DFT results

Compound & Space group & Case & Method & Remark & Result \\
\hline
SnGeSe$_{2}$ & Pmc2$_{1}$ & - & DFT (LDA) & doubtful: it includes the strain energy of another functional's geometry & total energy with respect to the P21/c-ordered phase 0.609 meV atom⁻¹ \\
RuRbS$_{2}$ & C2/c & at 6 GPa & DFT-PBEsol & - & volume per atom 21.1 Å3/atom \\
NaDyS2 & R-3m & holes & r2SCAN with spin–orbit coupling & - & thermopower S with 1e+18 carriers/cm³ at 600 K 694 uV/K; thermopower S with 1e+19 carriers/cm³ at 600 K 496 uV/K; thermopower S with 1e+20 carriers/cm³ at 600 K 308 uV/K; thermopower S with 1e+21 carriers/cm³ at 600 K 150 uV/K \\
Ta$_{2}$La$_{2}$BaN$_{6}$ & I4/mmm & at 600 K & DFT-r2SCAN & - & upper cut-off frequency enclosing 50% of the integrated spectral thermal conductivity κ(ω) 85 1/cm; upper cut-off frequency enclosing 90% of the integrated spectral thermal conductivity κ(ω) 462 1/cm \\
Sn$_{2}$Zn$_{2}$Y & P4/nmm & - & DFT-PBEsol & - & theoretical density 6.904 g/cm3; nearest-neighbor distance averaged over all atoms 2.754 Å; cell length a 4.406 Å; lattice parameter c 11.33 Å; avg. 1NN shell distance (Zn site) 2.687 Å \\
Ni$_{7}$Co(10$\bar{1}$0) & P$\bar{6}$m2 & 2 Ni termination above CoNi and, on the other side, 2 Ni termination above 2 Ni and CoNi & DFT-r2SCAN & - & mean E$_{surf}$ 2.20 J m-2; average tensile surface stress (τ$_{11}$ + τ$_{22}$)/2 1.6 N/m \\
LaCsGeSe$_{4}$ & P2$_{1}$ & - & DFT-HSE06 & - & computed smallest direct gap 2.71 eV; computed band-gap energy (incl. SOC) 2.50 eV \\
calcium tetrafluoroborate (Ca(BF$_{4}$)$_{2}$) & R$\bar{3}$ & - & r2SCAN+rVV10 & - & minimum B–F interatomic distance 1.40 Å; minimum Ca–F interatomic distance 2.31 Å \\